Computed values

| Crystal | Symmetry | Method | Result |
|---|---|---|---|
| Mg3ZnO4 | Pm-3m | DFT-PBEsol | unit cell volume 75.62 Å³; number of formula units Z 1 |
| MgZnSi2O6 | R3 | DFT-PBE | unit cell volume (hexagonal axes) 275.9 Å³; number of formula units Z 3; volume per atom 9.198 Å³ |
| MnIr2 | Cmcm | DFT (r2SCAN) | unit cell volume 166.0 Å³; number of formula units Z 4; volume per atom 13.83 Å³ |
| YFe4Si2 | Pmn21 | DFT-PBE | unit cell volume 189.6 Å³; number of formula units Z 2; volume per atom 13.54 Å³ |
| LaNi6Ge4 | P-6m2 | DFT (r2SCAN) | unit cell volume 153.9 Å³; number of formula units Z 1 |
| Ni5CuAu3 | Imm2 | MACE-MPA-0 (machine-learned potential) | unit cell volume (18 atoms) 242.3 Å³ |
| GeBN2Cl | P1 | r2SCAN+rVV10 | unit cell volume 1276 Å³; number of atoms in the cell 75 |
| YScOS2 | P4/nmm | MS0 | unit cell volume (Z = 2) 189.4 Å³; volume per atom 18.94 Å³ |
| Zn3Al2Se6 | R3 | DFT (r2SCAN) | unit cell volume (hexagonal axes) 790.0 Å³; number of atoms in the cell 33 |
| Sr2MnPt3Sb4 | P-4m2 | DFT (r2SCAN) | unit cell volume 236.3 Å³; number of atoms in the cell 10 |
| Y3Ge2 | P4/mbm | DFT (r2SCAN) | unit cell volume (Z = 2) 245.0 Å³; volume per atom 24.50 Å³ |
| SnC2O6 | C2 | SevenNet-l3i5 (machine-learned potential) | unit cell volume 186.4 Å³; number of atoms in the cell 18; volume per atom 10.35 Å³ |
| LaPdPb2Si | I4mm | hybrid DFT (HSE06) | unit cell volume 245.0 Å³; number of formula units Z 2 |
| CoIr3Pt4Si4 | I-42m | SevenNet-l3i5 (machine-learned potential) | unit cell volume (24 atoms) 348.7 Å³ |
| ScNbRu2 | P4/mmm | DFT (r2SCAN) | unit cell volume (4 atoms) 64.20 Å³ |
| HfZn2Ga | F222 | DFT (r2SCAN) | unit cell volume (16 atoms) 265.1 Å³ |